## LaVxSc1−xO3 (x = 0.875) in No. 14, random-alloy phase
r²SCAN+U results
average magnitude of the local V spin moment (atomic spheres): 1.49 μB

## HfxMn1−xB2 (x = 0.75) in No. 191, random-alloy phase
r2SCAN results
average magnitude of the local Mn spin moment (atomic spheres): 3.45 μB

## (FexRh1−x)2O3 (x = 0.25) in No. 167, random-alloy phase
r²SCAN+U results
average magnitude of the local Fe spin moment (atomic spheres): 3.89 μB
average magnitude of the local O spin moment (atomic spheres): 0.05 μB

## La2NiPt0.25Ti0.75O6 in No. 14, random-alloy phase
r²SCAN+U results
average magnitude of the local Ni spin moment (atomic spheres): 1.68 μB

## Mn0.5Ga0.5Pd2 in Pnma, random alloy
r2SCAN results
average magnitude of the local Mn spin moment (atomic spheres): 4.12 μB

## CuxAg1−xCrSe2 (x = 0.75) in No. 160, random-alloy phase
r2SCAN results
average magnitude of the local Cr spin moment (atomic spheres): 2.94 μB
average magnitude of the local Se spin moment (atomic spheres): 0.08 μB

## Zr5Ge0.75Ga2.25 in No. 193, random-alloy phase
r2SCAN results
average magnitude of the local Zr spin moment (atomic spheres): 0.07 μB